DFT results

At the DFT (r2SCAN) level, In2Ga2Ge (indium gallium germanide) (P4/mbm, #127) shows a states at the Fermi level per eV per atom of its element (In 5s) of 0.11, a states at the Fermi level per eV per atom of its element (In 5p) of 0.23, a states at the Fermi level per eV per atom of its element (Ga 4s) of 0.087, a states at the Fermi level per eV per atom of its element (Ga 4p) of 0.26, a states at the Fermi level per eV per atom of its element (Ge 4s) of 0.066 and a states at the Fermi level per eV per atom of its element (Ge 4p) of 0.35.
According to DFT (r2SCAN), Ba2Pt6SnGe (barium platinum tin germanide) (C2/m, #12) has a states at the Fermi level per eV per atom of its element (Ba 5d) of 0.15, a states at the Fermi level per eV per atom of its element (Pt 5d) of 0.19, a states at the Fermi level per eV per atom of its element (Sn 5s) of 0.027, a states at the Fermi level per eV per atom of its element (Sn 5p) of 0.31, a states at the Fermi level per eV per atom of its element (Ge 4s) of 0.024 and a states at the Fermi level per eV per atom of its element (Ge 4p) of 0.30.
According to DFT (r2SCAN), GdRu4B4 (gadolinium ruthenium boride) (I41/acd, #142) has a states at the Fermi level per eV per atom of its element (Gd 5d) of 0.51, a states at the Fermi level per eV per atom of its element (Gd 4f) of 0.056, a states at the Fermi level per eV per atom of its element (Ru 4d) of 1.22 and a states at the Fermi level per eV per atom of its element (B 2p) of 0.21.
According to DFT (r2SCAN), intermetallic Sc2Rh3In2 (R-3m, #166) has a states at the Fermi level per eV per atom of its element (Sc 3d) of 0.38, a states at the Fermi level per eV per atom of its element (Rh 4d) of 0.30, a states at the Fermi level per eV per atom of its element (In 5s) of 0.047 and a states at the Fermi level per eV per atom of its element (In 5p) of 0.48.